First-principles data

CeNi(PO4)2 (P-3m1) by r2SCAN+U => energy above the convex hull 50 meV per atom, mass density 4.40 g/cm3
amorphous Si0.57H0.26N0.17 (density 2.243 g/cm³) by r2SCAN+rVV10 (remark: a learned potential made the glass; this method failed its lab check; its conductivities tend to be low) => harmonic Allen-Feldman heat conductivity at 300 K 0.634 W/mK, α(300 K) 0.350 mm²/s
trigonal Y-Sc-Al compound Y3ScAl8 (P3m1, trigonal) by r2SCAN => real permittivity ε′ at 633 nm 3.3, optical dielectric constant (imaginary part, 633 nm) 29
Na2CoCl6 (P21/c) by r2SCAN+U => mean net atomic charge of Na from Bader analysis 0.90 e, mean net atomic charge of Co from Bader analysis 1.30 e, mean net atomic charge of Cl from Bader analysis -0.52 e
rhombohedral barium zirconium titanium oxide (Ba4ZrTi3O12) (R-3m, rhombohedral) by r2SCAN => effective mass of electrons 0.88 mₑ
orthorhombic yttrium ruthenium boride (Y2Ru5B4) (Fmmm, orthorhombic) by r2SCAN => second-order elastic constant C11 316 GPa, second-order elastic constant C12 160 GPa, second-order elastic constant C13 92.7 GPa, second-order elastic constant C22 279 GPa, second-order elastic constant C23 166 GPa, second-order elastic constant C33 344 GPa
CuInAsO5 (P4/nmm) by r2SCAN+rVV10 => ΔHf -1.14 eV/atom
orthorhombic Ta-Nb compound Ta5Nb (Cmmm, orthorhombic) by r2SCAN => cell volume per atom 18.0 Å3/atom
WMoTeSe3 (P-6m2), at 600 K by r2SCAN+rVV10 => κL along a 20 W/mK, lattice thermal conductivity along the b axis 20 W/mK, κph ∥ c 0.70 W/mK
monoclinic Ca-Ir-Ga-Al compound Ca2Ir2GaAl3 (Cm, monoclinic) by r2SCAN => Im ε_inter at ħω = 0.5 eV 48, Im ε_inter at ħω = 0.75 eV 35, Im ε_inter at ħω = 1 eV 24, Im ε_inter at ħω = 1.25 eV 21, Im ε_inter at ħω = 1.5 eV 20, Im ε_inter at ħω = 2 eV 9.3
tetragonal Cs-K-In compound CsK3In6 (I4mm, tetragonal) by HSE06 (remark: doubtful: it includes the strain energy of another functional's geometry) => mixing energy relative to Cs2In3 and K2In3 in the I4/mmm structure 0.766 meV per atom
orthorhombic lithium strontium niobium nitride (Li3Sr2NbN4) (Pnnm, orthorhombic) by r2SCAN => cell volume per atom 13.6 Å3/atom
orthorhombic yttrium scandium selenide (YSc4Se6) (Cmcm, orthorhombic) by r2SCAN => yttrium 4d density of states at the Fermi energy per eV per yttrium atom 0.19, scandium 3d density of states at the Fermi energy per eV per scandium atom 0.88, selenium 4p density of states at the Fermi energy per eV per selenium atom 0.048
orthorhombic Ba-Ag-Zn-In compound BaAg2ZnIn (Imm2, orthorhombic) by r2SCAN => Vzz(Ba) -2.01 ×10²¹ V/m², asymmetry parameter η of the Ba EFG tensor 0.41, absolute value of the nuclear quadrupole coupling constant of barium 11.5 MHz, highest ν_NQR(Ba) 5.90 MHz, Vzz(Zn) 3.23 ×10²¹ V/m², asymmetry parameter η of the Zn EFG tensor 0.12
monoclinic Pd-Cu compound PdCu4 (C2/m, monoclinic), (010)-oriented surface, 3.7 Å film by mBEEF (remark: doubtful) => vacuum work function 4.78 eV
tetragonal La4 P3 Se1 (I4/mmm, tetragonal), on the lattice of Y4P3Se by optB86b-vdW => DOS within ~0.2 eV of EF 0.246 states/eV per atom